DFT results

Na3SrEu2Sb3 [Amm2], 151Eu Mössbauer effect by r2SCAN+rVV10 -> isomer shift at Eu nuclei (EuF3 standard) -11.5 mm/s, e²qQ for Eu 12.85 mm/s, Eu-site Vzz 10.2 ×10²¹ V/m², asymmetry parameter η of the Eu EFG tensor 0.05
EuZrF7 [P21], 151Eu Mössbauer effect by DFT (r2SCAN) -> isomer shift at Eu nuclei (EuF3 standard) 1.9 mm/s
EuMgF4 [Cmcm], 151Eu Mössbauer effect by DFT (r2SCAN) -> isomer shift at Eu nuclei (EuF3 standard) -15.9 mm/s, e²qQ for Eu 21.72 mm/s, Eu-site Vzz 17.3 ×10²¹ V/m², asymmetry parameter η of the Eu EFG tensor 0.52